DFT results

formula & space group & system & functional & lower limit of the electrochemical stability window vs. Al [V] & Al capacity of the first reduction step [mAh/g] \\
\hline
BaTaO3 & Pm-3m & metal: Al & r2SCAN meta-GGA & 0.39 & 110 \\